DFT results

* AlNiRuNb (space group P4mm, No. 99): AM05 conventional cell volume (4 atoms) 55.00 Å³